DFT results

## ordered In0.2Ga0.4Al0.4Sb (I-4m2, tetragonal)
DFT-PBEsol results
remark: without LO-TO splitting
highest optical phonon frequency at Γ: 328 cm-1

## ZrSb(PO4)3 (R3c, rhombohedral)
DFT (r2SCAN) results
remark: has imaginary modes; without LO-TO splitting
highest optical phonon frequency at Γ: 1292 cm-1

## ZnMn4O8 (R-3m, rhombohedral)
r²SCAN+U results
remark: without LO-TO splitting
highest optical phonon frequency at Γ: 600 cm-1

## ZrRhPdPt (Pmmm, orthorhombic)
DFT-PBEsol results
remark: without LO-TO splitting
highest optical phonon frequency at Γ: 209 cm-1

## NiTi3S6 (R-3, rhombohedral)
DFT (r2SCAN) results
remark: without LO-TO splitting
highest optical phonon frequency at Γ: 386 cm-1

## In(SeO3)Cl (Pbca, orthorhombic)
r²SCAN+rVV10 results
remark: without LO-TO splitting
highest optical phonon frequency at Γ: 854 cm-1

## Ca3CuAg2 (P4/mmm, tetragonal)
PET-MAD-S 1.6 (machine-learned potential) results
remark: without LO-TO splitting
highest optical phonon frequency at Γ: 189 cm-1

## ZnAlF5·2H2O (Imma, orthorhombic)
DFT (r2SCAN) results
remark: without LO-TO splitting
highest optical phonon frequency at Γ: 3614 cm-1

## Ag2AuGaF6 (C2/m, monoclinic)
DFT (r2SCAN) results
remark: without LO-TO splitting
highest optical phonon frequency at Γ: 557 cm-1

## ZnN2F2 (C2/m, monoclinic), at 2 GPa
vdW-DF2 results
remark: doubtful: the cell isn't fully relaxed; without LO-TO splitting
highest optical phonon frequency at Γ: 2418 cm-1

## BiCu2O2(AsO4) (Pnma, orthorhombic)
DFT (r2SCAN) results
remark: without LO-TO splitting
highest optical phonon frequency at Γ: 871 cm-1

## rubidium pentahydrogen diphosphate (C2/c, monoclinic)
DFT (r2SCAN) results
remark: has imaginary modes; without LO-TO splitting
highest optical phonon frequency at Γ: 3102 cm-1

## Hf2TaAlC4 (Pmmm, orthorhombic)
PET-OMAD-S (machine-learned potential) results
remark: without LO-TO splitting
highest optical phonon frequency at Γ: 731 cm-1

## ordered Mg0.25Zn0.5Cd0.25S0.5Se0.5 (Pm, monoclinic)
DFT (r2SCAN) results
remark: without LO-TO splitting
highest optical phonon frequency at Γ: 346 cm-1

## Al3CrO6 (Pc, monoclinic)
r²SCAN+U results
remark: without LO-TO splitting
highest optical phonon frequency at Γ: 778 cm-1

## 2H-tantalum diselenide, under uniaxial strain of +1.6% in the [1-100] direction, other dimensions fixed
r²SCAN+D3(BJ) results
remark: without LO-TO splitting
highest optical phonon frequency at Γ: 262 cm-1

## pirquitasite (silver zinc tin sulfide) (I-4, tetragonal), at 4 GPa
DFT-PBEsol results
remark: without LO-TO splitting
highest optical phonon frequency at Γ: 357 cm-1

## ordered In0.5Al0.5P (P-4m2, tetragonal)
DFT (r2SCAN) results
remark: without LO-TO splitting
highest optical phonon frequency at Γ: 430 cm-1

## trivanadium heptoxide (Pmmn, orthorhombic)
r²SCAN+U+rVV10 results
remark: without LO-TO splitting
highest optical phonon frequency at Γ: 1040 cm-1

## Rb2TiBr4I2 (C2/m, monoclinic)
DFT-PBEsol results
remark: without LO-TO splitting
highest optical phonon frequency at Γ: 259 cm-1

## Au2HgTe2 (Pmmn, orthorhombic)
PET-OMat-S (machine-learned potential) results
remark: without LO-TO splitting
highest optical phonon frequency at Γ: 137 cm-1

## V2FePt9 (P4/mmm, tetragonal)
PET-OMat-S (machine-learned potential) results
remark: without LO-TO splitting
highest optical phonon frequency at Γ: 216 cm-1

## Rb2MoO4 (C2/m)
r²SCANh results
remark: without LO-TO splitting
highest optical phonon frequency at Γ: 925 cm-1

## Be4CdTe5 (I-4m2), -0.8% uniaxial strain along [001]
PET-OMat-S (machine-learned potential) results
remark: without LO-TO splitting
highest optical phonon frequency at Γ: 506 cm-1

## BaNbAuAs2 (I-4m2, tetragonal)
MACE-MPA-0 (machine-learned potential) results
remark: without LO-TO splitting
highest optical phonon frequency at Γ: 166 cm-1

## ordered In0.5Ga0.5I3 (C2, monoclinic), same cell size and shape as InGaAt6
r²SCAN+D3(BJ) results
remark: without LO-TO splitting
highest optical phonon frequency at Γ: 170 cm-1

## Ba3Gd2O7 (I4/mmm)
DFT (r2SCAN) results
remark: has imaginary modes; without LO-TO splitting
highest optical phonon frequency at Γ: 501 cm-1

## In2HfO5 (Cmcm, orthorhombic)
DFT (r2SCAN) results
remark: without LO-TO splitting
highest optical phonon frequency at Γ: 758 cm-1

## NbSnAs (P4/nmm, tetragonal)
DFT-PBEsol results
remark: without LO-TO splitting
highest optical phonon frequency at Γ: 265 cm-1

## SrPtAgGa2 (P4/nmm, tetragonal)
PET-OMat-S (machine-learned potential) results
remark: without LO-TO splitting
highest optical phonon frequency at Γ: 182 cm-1

## ordered Rb2Se0.5Te0.5 (P4/mmm, tetragonal)
PET-MAD-S 1.6 (machine-learned potential) results
remark: without LO-TO splitting
highest optical phonon frequency at Γ: 98 cm-1

## Sc4As3Se (Cmmm, orthorhombic), same cell size and shape as Sc4Sb3Se
hybrid DFT (HSE06) results
remark: without LO-TO splitting
highest optical phonon frequency at Γ: 229 cm-1